First-principles data

| compound | symmetry | theory | result |
|---|---|---|---|
| Pd$_8$Ti | I4/mmm | DFT (r2SCAN) | nearest neighbours (Pd–Pd) 2.71 Å; nearest neighbours (Ti–Pd) 2.73 Å |
| C14H14Cl2FeN3O3 | P-1 | r²SCAN+rVV10 | nearest neighbours (H–O) 0.98 Å; nearest neighbours (H–C) 1.08 Å; nearest neighbours (C–O) 1.22 Å; nearest neighbours (N–C) 1.33 Å; nearest neighbours (N–Fe) 2.09 Å; nearest neighbours (Fe–Cl) 2.26 Å |
| HfIr$_2$Pt | P4/mmm | DFT (r2SCAN) | nearest neighbours (Hf–Ir) 2.79 Å; nearest neighbours (Ir–Pt) 2.79 Å |
| Dy3Si2O6Cl5 | C2/m | DFT (r2SCAN) | nearest neighbours (Si–O) 1.61 Å; nearest neighbours (Dy–O) 2.21 Å; nearest neighbours (Dy–Cl) 2.64 Å |
| C$_3$Hf$_4$S$_3$Ti$_2$ | C2/c | DFT (r2SCAN) | nearest neighbours (Ti–C) 2.20 Å; nearest neighbours (Hf–C) 2.26 Å; nearest neighbours (Ti–S) 2.60 Å |
| Ba2TaNb4O9 | P4/mmm | DFT (r2SCAN) | nearest neighbours (Ta–O) 1.95 Å; nearest neighbours (Nb–O) 2.09 Å; nearest neighbours (Ba–O) 2.83 Å |
| lithium cobalt arsenate (LiCoAsO4) | P2_1/m | r²SCAN+U | nearest neighbours (As–O) 1.67 Å; nearest neighbours (Li–O) 1.91 Å; nearest neighbours (Co–O) 2.04 Å |
| ordered RuGa$_{0.5}$Al$_{0.5}$ | Fm$\bar{3}$m | DFT (r2SCAN) | nearest neighbours (Ru–Al) 2.59 Å; nearest neighbours (Ru–Ga) 2.59 Å |
| AlNb$_6$Sn | Amm2 | DFT (r2SCAN) | nearest neighbours (Nb–Nb) 2.78 Å; nearest neighbours (Nb–Al) 2.80 Å; nearest neighbours (Nb–Sn) 2.84 Å |
| Au$_2$YZn$_4$ | Cmmm | DFT (r2SCAN) | nearest neighbours (Au–Zn) 2.64 Å; nearest neighbours (Y–Au) 3.07 Å |
| Ag$_2$Se$_4$Te | Pbam | r²SCAN+rVV10 | nearest neighbours (Se–Se) 2.30 Å; nearest neighbours (Te–Se) 2.72 Å; nearest neighbours (Ag–Se) 2.73 Å |
| Nd$_4$O$_{22}$Si$_4$V$_5$ | P$\bar{1}$ | r²SCAN+U | nearest neighbours (Si–O) 1.59 Å; nearest neighbours (V–O) 1.95 Å; nearest neighbours (Nd–O) 2.40 Å |
| CoCu$_2$GaO$_4$ | P$\bar{3}$m1 | r²SCAN+U | nearest neighbours (Cu–O) 1.83 Å; nearest neighbours (Co–O) 1.93 Å; nearest neighbours (Ga–O) 1.97 Å |
| Ba$_6$IrPt | R$\bar{3}$ | DFT (r2SCAN) | nearest neighbours (Ba–Ir) 3.08 Å; nearest neighbours (Ba–Pt) 3.18 Å |
| PRbS$_{10}$V$_2$ | Pc | r²SCAN+rVV10 | nearest neighbours (P–S) 1.98 Å; nearest neighbours (S–S) 2.00 Å; nearest neighbours (V–S) 2.38 Å; nearest neighbours (Rb–S) 3.35 Å |
| CrKP$_2$Se$_7$ | C2 | r²SCAN+rVV10 | nearest neighbours (P–Se) 2.18 Å; nearest neighbours (Cr–Se) 2.53 Å; nearest neighbours (K–Se) 3.44 Å |
| BaIn$_5$Pd$_3$ | Cmcm | DFT (r2SCAN) | nearest neighbours (Pd–In) 2.65 Å; nearest neighbours (Ba–Pd) 3.64 Å |
| Cu$_3$O$_6$Pd | P2/m | DFT (r2SCAN) | nearest neighbours (Cu–O) 1.76 Å; nearest neighbours (Pd–O) 1.98 Å |
| C$_{16}$H$_{12}$N$_8$PdPtS$_4$ | C2/m | r²SCAN+rVV10 | nearest neighbours (C–H) 1.09 Å; nearest neighbours (C–N) 1.15 Å; nearest neighbours (C–C) 1.38 Å; nearest neighbours (C–S) 1.73 Å; nearest neighbours (Pt–C) 1.96 Å; nearest neighbours (Pd–S) 2.31 Å |
| Ga3Al13 | Amm2 | DFT (r2SCAN) | nearest neighbours (Ga–Al) 2.80 Å; nearest neighbours (Al–Al) 2.81 Å |
| FeGe$_3$Ir$_4$La$_2$ | P$\bar{4}$m2 | DFT (r2SCAN) | nearest neighbours (Ir–Ge) 2.49 Å; nearest neighbours (Fe–Ir) 2.50 Å; nearest neighbours (La–Ir) 3.24 Å |
| CrNi$_2$Pd | P4/mmm | DFT (r2SCAN) | nearest neighbours (Cr–Ni) 2.54 Å; nearest neighbours (Pd–Pd) 2.59 Å |
| NbRuSi | Ima2 | DFT (r2SCAN) | nearest neighbours (Ru–Si) 2.44 Å; nearest neighbours (Nb–Si) 2.57 Å |
| AlO$_8$RbS$_2$ | P$\bar{3}$m1 | DFT (r2SCAN) | nearest neighbours (S–O) 1.45 Å; nearest neighbours (Al–O) 1.87 Å; nearest neighbours (Rb–O) 3.03 Å |